Computed values

[optB88-vdW] PtAl4Ge (P4/mmm): unit cell volume = 110.1 Å³, number of formula units Z = 1
[DFT-PBEsol] cubic WCo7 (Fm-3m, no. 225): unit cell volume = 348.5 Å³, number of atoms in the cell = 32
[DFT (r2SCAN)] orthorhombic CsCuHfS3 (Pnma, no. 62): unit cell volume (24 atoms) = 593.5 Å³
[DFT (r2SCAN)] NbFeB (P-62m): unit cell volume (Z = 3) = 100.1 Å³
[DFT (r2SCAN)] rhombohedral In3GaP4 (R3m, no. 160): unit cell volume (hexagonal axes) = 584.0 Å³, number of atoms in the cell = 24
[r2SCAN+rVV10] monoclinic LaRuF7 (P2_1/c, no. 14): unit cell volume (36 atoms) = 547.9 Å³
[DFT-PBEsol] tetragonal Rh3Ni4 (I4/mmm, no. 139): unit cell volume = 166.3 Å³, number of atoms in the cell = 14, volume per atom = 11.88 Å³
[optB88-vdW] SiP2O7 (Pa-3): unit cell volume = 454.4 Å³, number of formula units Z = 4
[r2SCAN+rVV10] monoclinic Ba6As2PN (P2_1/c, no. 14): unit cell volume (20 atoms) = 699.2 Å³
[DFT-PBE] Zn2SO (P-4m2): unit cell volume = 63.73 Å³, number of atoms in the cell = 4
[SCAN] monoclinic AlPtCu2 (P2/m, no. 10): unit cell volume (4 atoms) = 51.21 Å³, volume per atom = 12.80 Å³
[r2SCAN+rVV10] monoclinic Ba8(BrO3)(O2)2Br11 (Cm, no. 8): unit cell volume = 1542 Å³, number of formula units Z = 2, volume per atom = 28.56 Å³
[DFT (r2SCAN)] hexagonal YPdSb (P6_3mc, no. 186): unit cell volume (Z = 2) = 135.0 Å³
[hybrid DFT (HSE06)] tetragonal Ba2ScO4 (I4/mmm, no. 139): unit cell volume = 229.7 Å³, number of formula units Z = 2
[vdW-DF2] hexagonal YSi2 (P6/mmm, no. 191): unit cell volume (Z = 1) = 62.47 Å³, volume per atom = 20.82 Å³
[SevenNet-l3i5 (machine-learned potential)] SiNiGe (P63/mmc): unit cell volume = 83.66 Å³, number of atoms in the cell = 6